Computed values

r2SCAN + SOC gives electron transport in ordered CdTe0.875Se0.125 [F-43m] a S (900 K, doping 1e+18 cm⁻³) of -343 μV K⁻¹, a S (900 K, doping 1e+19 cm⁻³) of -173 μV K⁻¹ and a S (900 K, doping 1e+20 cm⁻³) of -65 μV K⁻¹.
r2SCAN gives the (001) surface of HfO2 [P42/nmc] (ending in O over Hf) an outward shift δz of outer O atoms with respect to mid-slab of 0.02 Å.
LDA gives BaYCu2Ge2 [P-3m1] a V/N of 20.8 Å³ per atom.
In experiments on Dy2S3 (Pnma), the band gap is 1.77 eV (orthorhombic). r2SCAN+D4 gives Dy2S3 [Pnma] (remark: 4f levels left out) a calculated electronic band gap of 1.01 eV.
As measured, NiF2 (tetragonal, P42/mnm) has an ordered moment of 2 μB (for Ni, 23 K). HSE06 predicts that PdF2-type NiF2 [Pa-3] has a largest sphere-integrated Ni moment magnitude of 1.77 Bohr magnetons.
r2SCAN+rVV10 gives Tl3Sc3US8 [R-3m] a VBM-referenced center of mass of the occupied U 5f partial DOS of -0.77 eV, a S 3p electron count per atom (filled states) of 4.7 and a VBM-referenced center of mass of the occupied S 3p partial DOS of -3.01 eV.
r2SCAN+rVV10 predicts that a HgBeTe2(110) slab [Pna21] has a γ_surf of 0.34 J m-2.
Boltzmann equation in r2SCAN+U gives WBO4 [I41/amd] (temperature: 300, grain: 20) a mean relative phonon linewidth at 300 K (BTE, r2SCAN+U) of 0.60 % and a relative contribution of phonon coherences to the lattice thermal conductivity at 300 K (BTE, r2SCAN+U) of 1.00 %.
r2SCAN gives Ag7SeS2F2 [Imm2] an orbital-resolved DOS at E_F for Ag 4d (eV⁻¹ per Ag atom) of 0.16, an orbital-resolved DOS at E_F for Se 4p (eV⁻¹ per Se atom) of 0.49, an orbital-resolved DOS at E_F for S 3p (eV⁻¹ per S atom) of 0.61 and an orbital-resolved DOS at E_F for F 2p (eV⁻¹ per F atom) of 0.074.
r2SCAN predicts that Mg2HfPd2 [Cmmm] has a V_zz(Mg) of -0.34 ×10²¹ V/m², an asymmetry parameter of the electric field gradient at Mg of 0.91, a magnitude of the Mg quadrupole coupling constant of 1.62 MHz, a maximum magnesium nuclear quadrupole resonance (NQR) frequency of 0.435 MHz, a V_zz(Hf) of 4.84 ×10²¹ V/m² and an asymmetry parameter of the electric field gradient at Hf of 0.25.
r2SCAN+rVV10 predicts that CsAgSeBr6 [P312] has an electron effective mass for density of states calculations of 8.7 m_e, a 300 K effective density of conduction-band states N_C of 6.4e+20 cm^-3, a CB1–CB2 separation of 0.01 eV, a hole mass of 9.2 m_e, a m_dh* of 13 m_e and an effective density of states at the valence band edge at 300 K of 1.2e+21 cm^-3.
r2SCAN gives MgMnB4 [Cmmm] a V/N of 8.7 Å³ per atom.
derived from AMSET without the carriers' screening of phonons (r2SCAN's bands fitted to HSE06's, with spin-orbit coupling), and from the phonons' Boltzmann equation (r2SCAN+rVV10) predicts that AsSe2 [P21] has a maximum p-type thermoelectric figure of merit at 600 K (κ_L scaled from 300 K) of 0.795.
r2SCAN+U gives CeVSbO6 [P-31c] an effective density of states at the valence band edge at 300 K of 1.6e+20 cm^-3, a VB1–VB2 splitting in the spin channel of the VBM of 0.02 eV and an energy separation between the spin-up and spin-down valence-band maxima of 2.14 eV.
PBEsol+DMFT predicts that C15 TiCo2 [Fd-3m] has a maximum PM-phase persistent d-shell moment of 0.229 Bohr magnetons, a maximum equal-time d-shell moment of 1.633 Bohr magnetons and a quasiparticle mass renormalization of 1.399.
r2SCAN+U gives Ni-diopside (CaNiSi2O6) a calculated electronic band gap of 4.71 eV.
r2SCAN+rVV10 predicts that Cs2Hg3Cl8 [C2/m] has an average electron effective mass of 0.74 m_e.
r2SCAN shifted to the HSE06 gap gives SrZn2O3 [Immm] a lowest photon energy with direct absorption coefficient α_dir ≥ 1 μm⁻¹ of 3.71 eV, a calculated absorption onset energy minus bandgap of 0.73 eV, a lowest photon energy with direct absorption coefficient α_dir ≥ 10 μm⁻¹ of 4.68 eV, an α_direct at λ = 589 nm of 0.00 per μm and a photovoltaic efficiency limit of a 0.5 μm film from direct optical transitions of 0.4 %.
r2SCAN+rVV10 predicts that a HfSe3(001)/SrWO4(001) stack has a separation work of 0.268 J m-2, a closest atomic contact across the interface of 3.10 Å and an interfacial dipole shift of -0.153 eV.
r2SCAN predicts that BaAgScF6 [P-31c] has an E above hull of 68 meV/atom, a cohesive energy E_c of 5.10 eV/atom and a crystal density of 4.14 g/cm³.
r2SCAN+rVV10 predicts that a CaAgP(0001)/Cu2ZnSiS4(010) stack has a separation work of 0.64 J m-2, a closest atomic contact across the interface of 2.22 Å and an interfacial dipole shift of -0.63 eV.
r2SCAN predicts that LaIrPdSn2 [P4/nmm] has a product of resistivity and electron mean free path along the least favourable axis of 33.4 ×10⁻¹⁶ Ω m².
r2SCAN predicts that HfRhSn [P-62m] (remark: metallic, and in good metals electrons carry most of the heat) has a bulk modulus divided by modulus of rigidity of 2.71, a speed of sound (longitudinal) of 4.52 km s⁻¹, a transverse speed of sound of 2.25 km s⁻¹, a v_m of 2.52 km s⁻¹, a Θ_D of 283 K and a κ_L,min of 0.71 W/(m K).
r2SCAN with HSE06 band edges gives O-site N (NO) in AgZnPO4 [P21] (site 2a at 0.23 0.17 0.68) (remark: further charges may be stable) a number of singly occupied orbitals in the 0 charge state of 1 and a number of singly occupied orbitals in the -1 charge state of 0.00.